Calculated properties

Within r2SCAN+U, CoGeO3 (R-3, No. 148) is found to have a net moment per formula unit of 0.00 μB.

CoSc2ZrO6 (I4/mmm, No. 139) was studied in r2SCAN+U, where its net moment equals 0.00 μB/formula unit.

BaSrCaRuO6 (F-43m, No. 216) was studied in HSE06 (remark: not the ground state), where its net magnetic moment equals 2.0 μB/formula unit.

Co2PtNi (I4/mmm, No. 139) was studied in AM05 (remark: another spin order may be lower), where its total magnetic moment per formula unit equals 4.60 μ_B.